Simulation summary

r2SCAN+rVV10 predicts that C14H15N5S in P-1 has an EFG Vzz (S) of 14.1 ×10²¹ V/m², a S-site field-gradient asymmetry parameter of 0.76, an unsigned quadrupole coupling constant (QCC) of S of 23.7 MHz and a highest nuclear quadrupole resonance frequency of sulfur of 12.9 MHz.
r²SCAN predicts that CrPd14Bi in P4/mmm, no. 123 has an EFG Vzz (Cr) of 1.06 ×10²¹ V/m², a Cr-site field-gradient asymmetry parameter of 0.00, an unsigned quadrupole coupling constant (QCC) of Cr of 3.85 MHz, a highest nuclear quadrupole resonance frequency of chromium of 1.92 MHz, an EFG Vzz (Bi) of -5.34 ×10²¹ V/m² and a Bi-site field-gradient asymmetry parameter of 0.00.
r²SCAN gives CaMnCoP2 in I-4m2, no. 119 an EFG Vzz (P) of -1.76 ×10²¹ V/m² and a P-site field-gradient asymmetry parameter of 0.31.
r²SCAN predicts that Zr3PdPt2ZnGa2 in Amm2 has an EFG Vzz (Pd) of 7.88 ×10²¹ V/m², a Pd-site field-gradient asymmetry parameter of 0.28, an unsigned quadrupole coupling constant (QCC) of Pd of 126 MHz, a highest nuclear quadrupole resonance frequency of palladium of 37.2 MHz, an EFG Vzz (Zn) of 2.00 ×10²¹ V/m² and a Zn-site field-gradient asymmetry parameter of 0.90.
r²SCAN gives La2FeIr4P3 in P-4m2, no. 115 an EFG Vzz (La) of -3.34 ×10²¹ V/m², an unsigned quadrupole coupling constant (QCC) of La of 16.6 MHz, a highest nuclear quadrupole resonance frequency of lanthanum of 3.54 MHz, an EFG Vzz (Fe) of 2.66 ×10²¹ V/m² and a Fe-site field-gradient asymmetry parameter of 0.61.
r2SCAN+rVV10 predicts that HPOF2 in Pbca, no. 61 has an EFG Vzz (O) of 6.86 ×10²¹ V/m², an O-site field-gradient asymmetry parameter of 0.06, an unsigned quadrupole coupling constant (QCC) of O of 4.25 MHz and a highest nuclear quadrupole resonance frequency of oxygen of 1.27 MHz.
r2SCAN+rVV10 gives Ga2AlTe3 in C2/m, no. 12 an EFG Vzz (Al) of -2.37 ×10²¹ V/m², an Al-site field-gradient asymmetry parameter of 0.23, an unsigned quadrupole coupling constant (QCC) of Al of 8.38 MHz and a highest nuclear quadrupole resonance frequency of aluminum of 2.49 MHz.
r²SCAN predicts that Mo3N2 in R-3c, no. 167 has an EFG Vzz (Mo) of 4.48 ×10²¹ V/m², a Mo-site field-gradient asymmetry parameter of 0.74, an unsigned quadrupole coupling constant (QCC) of Mo of 2.38 MHz, a highest nuclear quadrupole resonance frequency of molybdenum of 0.658 MHz, an EFG Vzz (N) of -0.21 ×10²¹ V/m² and a N-site field-gradient asymmetry parameter of 0.00.
r²SCAN gives Zr2VPt9 in P4/mmm, no. 123 an EFG Vzz (Zr) of -0.14 ×10²¹ V/m², a Zr-site field-gradient asymmetry parameter of 0.00, an unsigned quadrupole coupling constant (QCC) of Zr of 0.611 MHz, a highest nuclear quadrupole resonance frequency of zirconium of 0.183 MHz, an EFG Vzz (V) of 0.62 ×10²¹ V/m² and a V-site field-gradient asymmetry parameter of 0.00.
r2SCAN+rVV10 predicts that Fr2NbBr4Cl2 in I4/mmm, no. 139 has an EFG Vzz (Fr) of -6.17 ×10²¹ V/m², a Fr-site field-gradient asymmetry parameter of 0.00, an EFG Vzz (Nb) of 8.58 ×10²¹ V/m², a Nb-site field-gradient asymmetry parameter of 0.00, an unsigned quadrupole coupling constant (QCC) of Nb of 66.4 MHz and a highest nuclear quadrupole resonance frequency of niobium of 11.1 MHz.
r²SCAN predicts that Mn2PuSe4 in Cmcm has an EFG Vzz (Mn) of -2.94 ×10²¹ V/m², a Mn-site field-gradient asymmetry parameter of 0.06, an unsigned quadrupole coupling constant (QCC) of Mn of 23.5 MHz and a highest nuclear quadrupole resonance frequency of manganese of 7.04 MHz.
r²SCAN gives Ce3Si2 in P4/mbm, no. 127 an EFG Vzz (Si) of 2.28 ×10²¹ V/m² and a Si-site field-gradient asymmetry parameter of 0.28.